With r2SCAN with HSE06 band edges, we obtain for Cl incorporated on the O sublattice (ClO) in smithsonite (ZnCO₃) a zero-phonon line for hole capture in charge state -1 of 3.73 eV, a reorganisation energy λ for hole capture by a centre of charge -1 of 2.08 eV, an average vibrational quantum for hole capture by a center of charge -1 of 60 meV, a classical hole capture barrier from the configuration coordinate diagram (initial charge -1) of 0.33 eV, a luminescence peak if a centre of charge -1 captures a hole radiatively of 1.65 eV and a PL FWHM (300 K, hole capture, initial charge -1) of 0.92 eV. With r2SCAN+rVV10 with HSE06 band edges, we obtain for a Ba self-interstitial (Baᵢ) in Ba₂CaBi₂ intermetallic [Cmc2₁] (remark: further charges may be stable) a zero-phonon line for hole capture in charge state +1 of 1.16 eV, a reorganisation energy λ for hole capture by a centre of charge +1 of 0.21 eV, an average vibrational quantum for hole capture by a center of charge +1 of 12 meV, a lower bound on the HR factor for hole capture at charge +1 of 17.5, a classical hole capture barrier from the configuration coordinate diagram (initial charge +1) of 1.07 eV and a luminescence peak if a centre of charge +1 captures a hole radiatively of 0.95 eV. Calculations on a vacant O site (VO) in rhombohedral BiAlO₃ with r2SCAN with HSE06 band edges yield a zero-phonon line for hole capture in charge state 0 of 2.83 eV, a reorganisation energy λ for hole capture by a centre of charge 0 of 0.92 eV, an average vibrational quantum for hole capture by a center of charge 0 of 46 meV, a lower bound on the HR factor for hole capture at charge 0 of 19.7, a classical hole capture barrier from the configuration coordinate diagram (initial charge 0) of 0.99 eV and a luminescence peak if a centre of charge 0 captures a hole radiatively of 1.91 eV. With r2SCAN+rVV10 with HSE06 band edges, we obtain for a Se self-interstitial (Seᵢ) in MgZnSe₂ (magnesium zinc selenide) [Pna2₁] a zero-phonon line for hole capture in charge state -2 of 2.47 eV, a reorganisation energy λ for hole capture by a centre of charge -2 of 0.79 eV, a luminescence peak if a centre of charge -2 captures a hole radiatively of 1.68 eV and a PL FWHM (300 K, hole capture, initial charge -2) of 0.48 eV. Calculations on O vacancy in ZrO2 [Pca21] (site 4a at 0.13 0.43 0.36) with DFT-HSE06 (remark: further charges may be stable) yield a zero-phonon line for hole capture in charge state +1 of 3.71 eV, a reorganisation energy λ for hole capture by a centre of charge +1 of 1.07 eV, an average vibrational quantum for hole capture by a center of charge +1 of 53 meV, a lower bound on the HR factor for hole capture at charge +1 of 20.2, a classical hole capture barrier from the configuration coordinate diagram (initial charge +1) of 1.63 eV and a luminescence peak if a centre of charge +1 captures a hole radiatively of 2.64 eV. Calculations on S incorporated on the N sublattice (SN) in C₉H₅N₃ [P2₁/c] (site multiplicity 4, Wyckoff letter e, coordinates 0.38 0.67 0.72) with r2SCAN+rVV10 with HSE06 band edges yield a 0–0 transition energy for electron capture starting from charge state +1 of 1.99 eV, a Franck–Condon relaxation energy on electron trapping by the +1 charge state of 0.25 eV, a mean phonon energy of the q → q − 1 electron-capture transition with q = +1 of 119 meV, a photoluminescence peak energy for radiative recombination of a conduction-band electron with the defect in charge state +1 of 1.74 eV and a photoluminescence linewidth at room temperature for recombination of a conduction-band electron with the defect in charge state +1 of 0.41 eV. Calculations on N incorporated on the S sublattice (NS) in arsenopyrite FeAsS with r2SCAN with HSE06 band edges (remark: further charges may be stable) yield a zero-phonon line for hole capture in charge state -1 of 0.75 eV, a reorganisation energy λ for hole capture by a centre of charge -1 of 0.17 eV, an average vibrational quantum for hole capture by a center of charge -1 of 38 meV, a lower bound on the HR factor for hole capture at charge -1 of 4.4, a classical hole capture barrier from the configuration coordinate diagram (initial charge -1) of 0.51 eV and a luminescence peak if a centre of charge -1 captures a hole radiatively of 0.58 eV. With r2SCAN with HSE06 band edges, we obtain for Sr on the Mg site (SrMg) in tetragonal Sr₂MgMoO₆ a 0–0 transition energy for electron capture starting from charge state +1 of 2.56 eV, a Franck–Condon relaxation energy on electron trapping by the +1 charge state of 1.33 eV, a mean phonon energy of the q → q − 1 electron-capture transition with q = +1 of 56 meV, a lower bound on the Huang–Rhys factor S for electron capture in charge state +1 of 23.6, a classical barrier for nonradiative electron capture in the +1 charge state of 0.28 eV and a photoluminescence peak energy for radiative recombination of a conduction-band electron with the defect in charge state +1 of 1.23 eV. Calculations on an interstitial N atom (Nᵢ) in alpha-quartz SiO₂ with r2SCAN with HSE06 band edges (remark: further charges may be stable) yield a zero-phonon line for hole capture in charge state -1 of 4.73 eV, a reorganisation energy λ for hole capture by a centre of charge -1 of 2.19 eV, an average vibrational quantum for hole capture by a center of charge -1 of 73 meV, a classical hole capture barrier from the configuration coordinate diagram (initial charge -1) of 0.73 eV, a luminescence peak if a centre of charge -1 captures a hole radiatively of 2.53 eV and a PL FWHM (300 K, hole capture, initial charge -1) of 1.00 eV. With r2SCAN+rVV10 with HSE06 band edges, we obtain for Li incorporated on the Sr sublattice (LiSr) in Sr₃Te₂S [I4/mmm] (site at 0 0 0, multiplicity 2, Wyckoff letter a) (remark: further charges may be stable) a 0–0 transition energy for electron capture starting from charge state 0 of 2.28 eV, a Franck–Condon relaxation energy on electron trapping by the 0 charge state of 0.46 eV, a mean phonon energy of the q → q − 1 electron-capture transition with q = 0 of 21 meV, a lower bound on the Huang–Rhys factor S for electron capture in charge state 0 of 21.8, a classical barrier for nonradiative electron capture in the 0 charge state of 1.81 eV and a photoluminescence peak energy for radiative recombination of a conduction-band electron with the defect in charge state 0 of 1.82 eV. Calculations on Se on Hg's site in HgZnSe2 [Pna21] with r2SCAN+rVV10 with HSE06 band edges yield a 0–0 transition energy for electron capture starting from charge state +1 of 0.85 eV, a Franck–Condon relaxation energy on electron trapping by the +1 charge state of 0.44 eV, a mean phonon energy of the q → q − 1 electron-capture transition with q = +1 of 18 meV, a lower bound on the Huang–Rhys factor S for electron capture in charge state +1 of 24.0, a classical barrier for nonradiative electron capture in the +1 charge state of 0.10 eV and a photoluminescence peak energy for radiative recombination of a conduction-band electron with the defect in charge state +1 of 0.41 eV. Calculations on N incorporated on the O sublattice (NO) in Sr₂RhSbO₆ [P2₁/c] (site multiplicity 4, Wyckoff letter e, coordinates 0.32 0.01 0.26) with r2SCAN with HSE06 band edges (remark: further charges may be stable) yield a zero-phonon line for hole capture in charge state -1 of 1.69 eV, a reorganisation energy λ for hole capture by a centre of charge -1 of 0.39 eV, an average vibrational quantum for hole capture by a center of charge -1 of 54 meV, a lower bound on the HR factor for hole capture at charge -1 of 7.2, a classical hole capture barrier from the configuration coordinate diagram (initial charge -1) of 1.09 eV and a luminescence peak if a centre of charge -1 captures a hole radiatively of 1.30 eV. Calculations on an interstitial H atom (Hᵢ) in Sr₂AlNbO₆ (strontium aluminum niobium oxide) [Fm3̄m] with r2SCAN with HSE06 band edges yield a zero-phonon line for hole capture in charge state 0 of 3.71 eV, a reorganisation energy λ for hole capture by a centre of charge 0 of 0.91 eV, an average vibrational quantum for hole capture by a center of charge 0 of 84 meV, a lower bound on the HR factor for hole capture at charge 0 of 10.8, a classical hole capture barrier from the configuration coordinate diagram (initial charge 0) of 2.13 eV and a luminescence peak if a centre of charge 0 captures a hole radiatively of 2.79 eV. With r2SCAN+rVV10 with HSE06 band edges, we obtain for interstitial I in BiI3 [P-31m] a zero-phonon line for hole capture in charge state -1 of 1.44 eV, a reorganisation energy λ for hole capture by a centre of charge -1 of 0.60 eV, an average vibrational quantum for hole capture by a center of charge -1 of 7 meV, a lower bound on the HR factor for hole capture at charge -1 of 86.5, a classical hole capture barrier from the configuration coordinate diagram (initial charge -1) of 0.30 eV and a luminescence peak if a centre of charge -1 captures a hole radiatively of 0.84 eV. Calculations on an interstitial H atom (Hᵢ) in SrS₃ (strontium sulfide) [P4̄2₁m] with r2SCAN with HSE06 band edges yield a 0–0 transition energy for electron capture starting from charge state 0 of 1.41 eV, a Franck–Condon relaxation energy on electron trapping by the 0 charge state of 0.85 eV, a photoluminescence peak energy for radiative recombination of a conduction-band electron with the defect in charge state 0 of 0.56 eV and a photoluminescence linewidth at room temperature for recombination of a conduction-band electron with the defect in charge state 0 of 0.52 eV. With r2SCAN with HSE06 band edges, we obtain for Li incorporated on the Cd sublattice (LiCd) in CdSnF₆ (cadmium tin fluoride) [R3̄] (remark: further charges may be stable) a 0–0 transition energy for electron capture starting from charge state 0 of 3.71 eV, a Franck–Condon relaxation energy on electron trapping by the 0 charge state of 2.23 eV, a mean phonon energy of the q → q − 1 electron-capture transition with q = 0 of 38 meV, a lower bound on the Huang–Rhys factor S for electron capture in charge state 0 of 58.9, a classical barrier for nonradiative electron capture in the 0 charge state of 0.24 eV and a photoluminescence peak energy for radiative recombination of a conduction-band electron with the defect in charge state 0 of 1.48 eV.